Simulation summary

| crystal | space group | system | theory | remark | result |
|---|---|---|---|---|---|
| Rh$_{3}$CaGe$_{2}$ | P6/mmm | -2% strain applied along the [0001] axis | rSCAN | doubtful: the k-mesh, or the interpolation on it, may be too coarse | density of states within about 0.2 eV of the Fermi level 0.295 states/eV per atom |
| AlAg$_{2}$Zr$_{2}$ | Cmmm | - | r2SCAN | - | volume 20 Å³ per atom |
| diiron silicide | P-3m1 | alternating spin-up and spin-down (11-20) planes | LDA | doubtful: a label or description may not fit the structure that was computed | magnetic moment 0.0 μB per atom |
| CuP10 | P-1 | holes | HSE06 + SOC | - | highest power factor over relaxation time (300 K) 12 ×10¹⁰ W/(m K² s); highest power factor over relaxation time (600 K) 15 ×10¹⁰ W/(m K² s); highest power factor over relaxation time (900 K) 17 ×10¹⁰ W/(m K² s) |
| Au$_{4}$RhSc$_{5}$ | P4/mmm | - | r2SCAN | - | formation energy -0.9 eV per atom |
| AgMg2GaSe4 | Pmn21 | - | r2SCAN | - | density 4.38 g/cm³; energy above competing phases 7 meV/atom; cohesive energy 3.41 eV/atom |
| AlAs/GaAs0.8125Sb0.1875 on In0.5Al0.5P(001) | - | - | HSE06 + SOC | - | electron barrier from the first layer into the second -0.123 eV; hole barrier from the first layer into the second -0.880 eV; calculated first layer's gap 1.979 eV; calculated second layer's gap 0.977 eV |
| PuNaBr₆ | R-3, No. 148 | - | r2SCAN+rVV10 | - | sizes of spin moments (with spin-orbit coupling, Pu) 3.24 μB |
| Pd$_{3}$As | P4$_{2}$/n | (100) surface plane | r2SCAN | on (100), next to Pd | barrier to splitting adsorbed H2 in r2SCAN 0.26 eV; energy of H2's fragments side by side in r2SCAN -0.72 eV; transition-state energy for splitting H2 in r2SCAN -0.22 eV |
| Rb3Lu(BO3)2 | P-3m1 | - | r2SCAN | - | electron mass (in the ab plane) 0.66 m_e; electron mass (along c) 0.42 m_e |
| Rb3H3As2O8 | P1 | - | r2SCAN + SOC | - | valence spin splitting 0.00 meV; conduction spin splitting 0.00 meV |
| 1L-PbI$_{2}$/1L-PtSSe | - | - | r2SCAN+rVV10 with HSE06 band edges | this method failed a lab check: barrier for holes | hole barrier from the lower sheet into the upper 0.786 eV |
| SnNiPd | P4/nmm | - | PBEsol | doubtful: the cell is unstable against strain in DFT | elastic constant C11 175.6 GPa; elastic constant C12 138.0 GPa; elastic constant C13 131.1 GPa; elastic constant C33 225.7 GPa; elastic constant C44 -60.57 GPa |
| NaBr(100) on Ba$_{3}$P$_{4}$(010), fit 3 | - | - | r2SCAN+rVV10 with HSE06 band edges | - | valence offset (film less substrate) -3.24 eV; conduction offset (film less substrate) 1.03 eV |
| KHgF$_{3}$(100)/Si$_{2}$CN$_{4}$(100) | - | - | r2SCAN+rVV10 | - | work of separation 1.98 J/m²; shortest distance across 1.60 Å; interface dipole -0.175 eV |
| barium aluminum tantalate | Fm-3m | - | r2SCAN | - | lowest optical phonon at the zone centre (negative if imaginary) 140.6 cm⁻¹; mean lattice thermal conductivity at 300 K 8.679 W/(m K); mean lattice thermal conductivity at 300 K with a single isotope of each element 8.717 W/(m K) |
| MnCoB | Fmmm | - | r2SCAN | - | plasma frequency 3.11 eV; rms Fermi velocity 3.11 ×10⁵ m/s; resistivity times mean free path 16.5 ×10⁻¹⁶ Ω m²; lowest plasma frequency 2.51 eV; highest plasma frequency 4.01 eV; resistivity times mean free path along best axis 10.2 ×10⁻¹⁶ Ω m² |
| ZrTiSi$_{4}$B$_{8}$H$_{32}$F$_{16}$ | C222 | - | r2SCAN+rVV10 | - | magnetic moment 0.0 μB per atom |
| IrMnNi$_{2}$O$_{8}$ | Cmmm | - | r2SCAN | - | Curie temperature 305 K; mean field temperature 476 K; Curie Weiss temperature -80 K; magnon bandwidth 240 meV |
| KTl2AuO2 | Pnnm | - | r2SCAN+rVV10 | - | electrons per atom (filled shells, K 3p) 5.9; band centre from the valence band top (filled shells, K 3p) -12.87 eV; electrons per atom (filled shells, Tl 6s) 1.6; band centre from the valence band top (filled shells, Tl 6s) -4.36 eV; electrons per atom (filled shells, Tl 6p) 1.0; band centre from the valence band top (filled shells, Tl 6p) -2.75 eV |
| TaNO | C2/m | +1.6% biaxial strain in the (100) plane, other dimensions held | PBEsol | - | electron effective mass 1.27 electron masses |
| KTlO2 | R-3m | - | B3LYP | - | lowest optical phonon at the zone centre (negative if imaginary) 98.17 cm⁻¹ |
| CoMnO$_{4}$H | Pmn2$_{1}$ | - | r2SCAN | - | magnetic moment 0.0 μB per atom |
| Ca2Mg | Cmcm | - | r2SCAN | - | absorption of a small sphere in water (400 to 700 nm) 47 μm²/μm³; absorption of a small sphere in water (700 to 1350 nm) 6.3 μm²/μm³ |